DFT-PBEsol predicts that NiAgIn2 (C2/m, no. 12) has a conventional cell volume of 462.9 Å³ and a number of atoms in the cell of 24.